First-principles data

We ran DFT (r2SCAN) on BaPd6In4 in P-6m2 and found that its free-carrier plasma energy without interband screening is 3.74 eV, its quasi-static Q_LSPR (−ε1/ε2) at 633 nm is 0.43, its solar absorptance αs (opaque) is 36 %, its luminous transmittance T_lum for a 10 nm thin film is 31 %, its width of the hyperbolic region is 0.00 eV and its average interband ε₂ between 800 and 2500 nm is 44.
We ran r2SCAN+rVV10 on Ga4Sn3O12 in P-1, No. 2 and found that its bulk elastic modulus is 203 GPa.
We ran r2SCAN+rVV10 on Sn3AsSe6 in P21/m, No. 11 and found that its Drude plasma energy ħΩ_p is 1.63 eV, its Fermi-surface rms average of vF is 2.83 ×10⁵ m/s, its resistivity–mean free path product (ρλ) is 56.9 ×10⁻¹⁶ Ω m², its lowest plasma frequency ωp is 1.04 eV, its Drude plasma energy (maximum over directions) is 2.11 eV and its best-axis ρλ is 32.6 ×10⁻¹⁶ Ω m².
When Sr2CuF6 in Cmce, No. 64 is calculated with r2SCAN+DMFT at 600 K, paramagnetic, the largest unscreened (instantaneous) local moment along one axis within DMFT is 0.98 μ_B and the largest long-lived local moment along one axis in paramagnetic DMFT is 0.94 μ_B.
We ran DFT (r2SCAN) on ThRu3C in Pm-3m, No. 221 and found that its enthalpy of formation is -0.3 eV/atom.
We ran r2SCAN+rVV10 on C18H28CoN14O2S2 in P-1, No. 2 and found that its principal component of the electric field gradient at the cobalt site is 12.1 ×10²¹ V/m², its asymmetry parameter η of the Co EFG tensor is 0.13, its magnitude of e²qQ/h at the Co site is 123 MHz, its highest Co NQR frequency is 26.2 MHz, its principal component of the electric field gradient at the oxygen site is -14.2 ×10²¹ V/m² and its asymmetry parameter η of the O EFG tensor is 0.84.
When Pu4As3P in Pm-3m is calculated with DFT (PBEsol), the lattice parameter a is 5.718 angstrom, the volumetric mass density is 10.94 g/cm3, the avg. NN distance rNN is 2.859 angstrom, the minimum first-shell distance around As is 2.859 angstrom and the distance from arsenic to the furthest atom in its first coordination sphere is 2.859 angstrom.
When BaWS4 in I41/a, No. 88 is calculated with DFT (r2SCAN), the volumetric mass density is 4.31 g/cm3, the energy relative to competing phases is 65 meV/atom and the cohesive energy is 4.86 eV/atom.
We ran r2SCAN+rVV10 shifted to the HSE06 gap on FrEuCl3 in I4/mcm, No. 140 and found that its direct absorption edge (α = 1 μm⁻¹) is 3.32 eV, its computed absorption onset energy minus bandgap is 0.39 eV, its direct absorption edge (α = 10 μm⁻¹) is 4.38 eV, its direct absorption coefficient at 589 nm is 0.00 per μm and its limiting efficiency of a 0.5-micrometre-thick solar cell based on the direct absorption spectrum is 2.2 %.
We ran DFT (PBEsol) on YRh2Zn3 in P6/mmm, No. 191 and found that its frequency of the lowest Γ-point optical mode (negative values denote imaginary frequencies) is 85.70 cm^-1, its phonon contribution to the basal-plane electrical resistivity at 300 K is 22.08 micro-ohm cm, its phonon resistivity ρph parallel to c at T = 300 K is 12.12 micro-ohm cm, its electron-phonon coupling strength λ is 0.331 and its electronic mean free path ℓ at 300 K is 8.005 nm.
When MgZrRhIn in F-43m, No. 216 is calculated with DFT (r2SCAN), the density of states within about 0.2 eV of the Fermi energy is 0.504 states/eV per atom, the average Fermi velocity is 3.821 10⁵ m/s, the ħω_p (directional average) is 3.228 eV and the (ρλ)_avg over directions is 17.07 10⁻¹⁶ Ω m².
When NaAm3Ti2Sb2O14 in C2/m, No. 12 is calculated with hybrid DFT (HSE06), the computed bandgap energy is 2.2 eV.
We ran hybrid DFT (HSE06) on a neutral N vacancy defect (site 5 of 6) in HfTa3N6 in P21/m, No. 11 (pure-element reservoirs, 40-atom supercell) (remark: doubtful: it includes the strain energy of another functional's geometry) and found that its formation energy is 2.7 eV.
We ran DFT (PBEsol) on ZrHfNbN3 in P3m1, No. 156 (-0.75% (0001) biaxial strain) (remark: without LO-TO splitting) and found that its highest-frequency Γ mode without LO–TO splitting is 551 cm^-1.
We ran r2SCAN+rVV10 with HSE06 band edges on the Zn3P2(100)/SnO2(100) heterojunction and found that its band offset VBM(Zn3P2) − VBM(SnO2) is 3.04 eV and its band offset CBM(Zn3P2) − CBM(SnO2) is 1.36 eV.
When electron transport in GaC4N2H4Cl3 in C2/c, No. 15 is calculated with HSE06 + SOC, the S (900 K, doping 1e+18 cm⁻³) is -757 uV/K, the S (900 K, doping 1e+19 cm⁻³) is -558 uV/K, the S (900 K, doping 1e+20 cm⁻³) is -360 uV/K and the S (900 K, doping 1e+21 cm⁻³) is -157 uV/K.
When BaLu2As2 in I4/mmm, No. 139 is calculated with hybrid DFT (HSE06), the elastic constant C33 is 69.27 GPa, the elastic constant C44 is 9.20 GPa, the VRH Poisson's ratio is 0.305, the aggregate compressional wave velocity VP is 2.871 km s⁻¹, the speed of sound (shear waves, polycrystal) is 1.521 km s⁻¹ and the Debye temperature from elastic constants is 163.8 K.
When C7H5BrClNO2 in P1, No. 1 is calculated with r2SCAN+rVV10, the electron effective mass along an axis tilted 21 degrees from [110] is 3.1 m0 and the electron effective mass along an axis tilted 19 degrees from [1−10] is 4.1 m0.
We ran vdW-DF-cx on a neutral Cs vacancy in CsBiNb2O7 in Pmc21 (44-atom cell) and found that its net spin magnetisation per cell is 0.982 μ_B and its largest atomic spin magnetic moment is 0.145 μ_B.
We ran DFT (r2SCAN) on Na6AlF12 in R-3, No. 148 and found that its average Bader volume of Na is 8.1 Å^3, its average Bader volume of Al is 3.0 Å^3 and its average Bader volume of F is 15.6 Å^3.
When Co7Au in Fm-3m, No. 225 (same cell size and shape as Co7Cu) is calculated with WC, the density of states within about 0.2 eV of the Fermi energy is 1.139 states/eV per atom, the spin polarisation in the vicinity of the Fermi level is -75.92 % and the largest atomic spin magnetic moment is 1.660 μ_B.
When HfTeS4 in C2/m, No. 12 is calculated with r2SCAN+rVV10 shifted to the HSE06 gap, the direct absorption edge (α = 10 μm⁻¹) is 2.04 eV and the limiting efficiency of a 0.5-micrometre-thick solar cell based on the direct absorption spectrum is 25.7 %.
When amorphous Si0.65La0.18Ti0.11Zr0.06O1.91 is calculated with r2SCAN+rVV10 (remark: a learned potential made the glass), the Born effective charge averaged over La atoms is 3.96 e, the Born effective charge averaged over O atoms is -1.89 e, the Born effective charge averaged over Si atoms is 3.36 e, the Born effective charge averaged over Ti atoms is 3.88 e and the Born effective charge averaged over Zr atoms is 4.64 e.
We ran DFT (r2SCAN) on La3Ga8Al3 in Immm and found that its computed bandgap energy is 0.0 eV.
When CoAl2O4(111) on WS2(0001) is calculated with r2SCAN+rVV10, the shortest film–substrate distance is 2.62 angstrom and the interface dipole is 0.454 eV.
When interstitial Y in hexagonal Y2O2S is calculated with hybrid DFT (HSE06), the ε(0/-) − Ev is 4.13 eV, the Ec − ε(0/-) is 0.01 eV, the ε(-/2-) − Ev is 4.14 eV and the Ec − ε(-/2-) is 0.00 eV.
When TiNb6Mo5 in Cmmm is calculated with DFT (r2SCAN), the Im ε_inter at ħω = 0.5 eV is 139, the Im ε_inter at ħω = 0.75 eV is 81, the Im ε_inter at ħω = 1 eV is 37, the Im ε_inter at ħω = 1.25 eV is 27, the Im ε_inter at ħω = 1.5 eV is 24 and the Im ε_inter at ħω = 2 eV is 23.
When Y3Mg3Rh2Au in P-62m is calculated with DFT (r2SCAN), the elastic tensor component C11 is 115 GPa, the elastic tensor component C12 is 62.6 GPa, the elastic tensor component C13 is 69.0 GPa, the elastic tensor component C33 is 114 GPa and the elastic tensor component C44 is 37.0 GPa.
We ran hybrid DFT (HSE06) on rock-salt MgS in Fm-3m, No. 225 and found that its computed bandgap energy is 3.8 eV.
We ran DFT (r2SCAN) on Y6AsP2Se3 in C2/m (remark: metallic, and in good metals electrons carry most of the heat) and found that its ratio of bulk to shear moduli (K/G) is 1.51, its longitudinal sound velocity vL is 5.46 km s⁻¹, its transverse wave speed cT is 3.24 km s⁻¹, its mean sound velocity vm is 3.58 km s⁻¹, its Debye temperature is 371 K and its minimum lattice thermal conductivity is 0.80 W/m-K.
When Y6BiP2Te3 in C2/m, No. 12 is calculated with r2SCAN+rVV10, the Drude plasma energy ħΩ_p is 2.36 eV, the Fermi-surface rms average of vF is 4.60 ×10⁵ m/s, the resistivity–mean free path product (ρλ) is 43.5 ×10⁻¹⁶ Ω m², the lowest plasma frequency ωp is 1.94 eV, the Drude plasma energy (maximum over directions) is 2.96 eV and the best-axis ρλ is 27.1 ×10⁻¹⁶ Ω m².
We ran r2SCAN+U on BaV2(P2O7)2 in P-1, No. 2 (600 K) and found that its frequency at which the normalised accumulated lattice thermal conductivity for 100 nm crystallites reaches 50% is 93 cm^-1 and its frequency at which the normalised accumulated lattice thermal conductivity for 100 nm crystallites reaches 90% is 379 cm^-1.